Crystal; Space group; Theory; Largest altermagnetic splitting between spin-up and spin-down bands [eV]; Average AM spin splitting [eV]; Energy of the lowest non-altermagnetic order relative to the lowest altermagnetic order [meV per magnetic atom]
F6LiMnV; P42nm, No. 102; r²SCAN+U; 0.12; 0.028; 0.7
F4FeLi; Pnc2, No. 30; r²SCAN+U; 0.22; 0.033; 0.4
Li2MnBr4; I41/amd; r²SCAN+U+rVV10; 0.25; 0.029; 1.0
FeO3V; R3c, No. 161; r²SCAN+U; 0.15; 0.040; 21.6
BeMn4Se5; I-4, No. 82; r²SCAN+rVV10; 0.16; 0.035; 3.3
Fe2O(PO4); I41md; r²SCAN+U; 0.56; 0.204; 25.7